Computed values

Ru2NbHf [Pmma] by r²SCAN => E_above_hull 52 meV/atom, cohesive energy per atom 6.88 eV/atom, electronic DOS g(EF) 0.71 per eV per atom, band value of the electronic specific heat coefficient 6.72 mJ/(mol K²), theoretical density 12.06 g/cm³, formation enthalpy with spin-orbit coupling -0.540 eV/atom
Ti3Sn [Pm-3n] by PBEsol+DMFT => γ 21.004 mJ/(mol K²)